- Al8 Cr4 Tb1 in I4/mmm, tetragonal: DFT-r2SCAN ⟨q_Bader⟩(Tb) 1.46 e, ⟨q_Bader⟩(Cr) -0.51 e, ⟨q_Bader⟩(Al) 0.07 e
- InOCl on WTeSe: r2SCAN+rVV10 with HSE06 band edges conduction band offset (InOCl relative to WTeSe) -0.513 eV
- Be2FeF6 in C2/c: r2SCAN+U on-site magnetic moment m_Fe 3.46 μB
- Zr3Ni3Ga8 in C2/m: DFT-r2SCAN zirconium 4d density of states at the Fermi energy per eV per zirconium atom 1.35, nickel 3d density of states at the Fermi energy per eV per nickel atom 0.73, gallium 4s density of states at the Fermi energy per eV per gallium atom 0.039, gallium 4p density of states at the Fermi energy per eV per gallium atom 0.18
- Bi1 In2 S4 in Imma, orthorhombic, p-type carriers: r2SCAN + spin-orbit coupling (remark: The undoped crystal's own electrons and holes change the coefficient by 10 μV/K or more up to 10²¹ per cm³ at 300 K, up to 10²¹ at 600 K and up to 10²¹ at 900 K, and the second set's often at heavier doping and lower temperature too. Those values, of which some even have their sign reversed, hang on the overlap, and on giving electrons and holes the same relaxation time. r2SCAN can close a real gap. HSE06 gives these bands no gap) thermoelectric power at 900 K and a carrier density of 1e+18 cm⁻³ -9 μV K⁻¹, thermoelectric power at 900 K and a carrier density of 1e+19 cm⁻³ -9 μV K⁻¹, thermoelectric power at 900 K and a carrier density of 1e+20 cm⁻³ -10 μV K⁻¹, thermoelectric power at 900 K and a carrier density of 1e+21 cm⁻³ -16 μV K⁻¹
- Co1 Hf1 Te2 in Cmce, orthorhombic: r2SCAN+rVV10 ⟨q_Bader⟩(Co) -0.32 e, ⟨q_Bader⟩(Hf) 1.57 e, ⟨q_Bader⟩(Te) -0.62 e
- Ca1 Cr1 Cu1 Te3 in P2_1/m, monoclinic: r2SCAN+rVV10 shifted to the HSE06 gap long-wavelength refractive index 3.48, optical dielectric constant 12.1, refractive index at 589 nm 3.49, long-wavelength refractive-index anisotropy 0.234, optical anisotropy Δn (589 nm) 0.770, absorption threshold for vertical transitions at α = 1 μm⁻¹ 0.90 eV
- InAsTe3 in C2/m: DFT-r2SCAN magnetic moment 0.00 μB/atom